We ran HSE06 on Li3Lu3Te2O12 (P1) and found that its conventional cell volume is 234.8 Å³ and its number of formula units Z is 1. When MoRh₂Co (I4/mmm) is calculated with PBEsol, the unit-cell volume is 105.2 Å³ and the number of formula units Z is 2. We ran PBEsol on NaAgC₂ (P4₂/mmc) and found that its unit-cell volume is 169.9 Å³ and its number of formula units Z is 2. We ran r2SCAN on LiBeP (P6̄m2) and found that its volume of the conventional unit cell (Z = 1) is 37.56 Å³. When PtAu (R3̄m) is calculated with r2SCAN, the volume of the conventional unit cell (hexagonal axes, Z = 6) is 195.8 Å³. When LiSr₂AlSi₂ (Pmc2₁) is calculated with r2SCAN, the volume of the conventional unit cell is 283.2 Å³ and the number of formula units Z is 2. When Zr3Co2Ag (P4/mmm) is calculated with PBEsol, the cell volume V is 100.5 Å³, the number of atoms in the cell is 6 and the volume per atom is 16.74 Å³. We ran PBEsol on Sc₃NiAl₄ (Im3̄m) and found that its volume of the conventional unit cell (16 atoms) is 276.2 Å³. We ran r2SCAN on Cu₅S₂Cl₃ (Cm) and found that its unit-cell volume (20 atoms) is 376.6 Å³ and its volume per atom is 18.83 Å³. When Sc₄CSe₃ (Cmmm) is calculated with r2SCAN, the unit cell volume is 295.3 Å³ and the number of atoms in the cell is 16. When TiNb₃C₄ (Pm3̄m) is calculated with rSCAN, the volume of the conventional unit cell (8 atoms) is 88.77 Å³. We ran LDA on PbCd₃Se₂S₂ (C2) and found that its volume of the unit cell is 427.1 Å³, its number of atoms in the cell is 16 and its volume per atom is 26.70 Å³. When Cu₂AuAg (Pmm2) is calculated with PBEsol, the unit cell volume is 57.47 Å³, the number of atoms in the cell is 4 and the volume per atom is 14.37 Å³. When UO₂(SeO₄) (P2₁/c) is calculated with r2SCAN+D4, the volume of the unit cell (Z = 4) is 485.1 Å³. When AlReO₄ (C2/m) is calculated with PBE, the unit-cell volume is 239.8 Å³ and the number of atoms in the cell is 24. We ran r2SCAN+rVV10+SOC on PbBi₂S₂Te₂ (R3̄m) and found that its volume of the unit cell (hexagonal axes, 21 atoms) is 632.2 Å³ and its volume per atom is 30.11 Å³.